First-principles data

Crystal  Symmetry  Method  Direct absorption onset at α = 1 μm⁻¹ [eV]  Computed offset of the absorption onset above the band gap [eV]  Direct absorption onset at α = 10 μm⁻¹ [eV]  Direct-transition absorption coefficient α(589 nm) [per μm]  Ideal solar conversion efficiency of a 0.5 micron thick PV cell without phonon-assisted absorption [%]
ZnNi2F6  P42/mnm  r²SCAN+U shifted to the HSE06 gap  6.40  0.38  6.62  0.00  0.0
triclinic C2H2BClF3N  P-1  r²SCAN+rVV10 shifted to the HSE06 gap  6.34  0.08  6.98  0.00  0.0
monoclinic Zn2CdCs2S4  C2/m  r²SCAN+rVV10 shifted to the HSE06 gap  3.73  0.60  4.37  0.00  0.6
monoclinic FeYCsCl6  C2  r²SCAN+U+rVV10 shifted to the HSE06 gap  5.30  1.44  5.78  0.00  0.0
shirokshinite (Mg2NaKSi4O10F2)  -  r²SCAN shifted to the HSE06 gap  7.44  0.17  9.10  0.00  0.0
monoclinic Mg3Rb2Br8  C2/m  r²SCAN+rVV10 shifted to the HSE06 gap  5.23  0.10  6.38  0.00  0.0
CdCoF6  R-3  r²SCAN+U shifted to the HSE06 gap  3.79  0.11  4.31  0.00  0.2
rhombohedral Nb4Ag2O11  R3c  r²SCAN shifted to the HSE06 gap  3.88  0.05  4.00  0.00  0.1
Sr2ZnCoO2Se2  P3m1  r²SCAN shifted to the HSE06 gap  3.24  0.02  3.75  0.00  2.5
tetragonal Sc2La2SrO7  I4/mmm  r²SCAN shifted to the HSE06 gap  5.45  0.50  6.23  0.00  0.0
MgSnP2O7  P-1  r²SCAN shifted to the HSE06 gap  4.53  0.06  4.55  0.00  0.0
α-Cr2BaO7  -  r²SCAN shifted to the HSE06 gap  4.12  0.05  4.22  0.00  0.0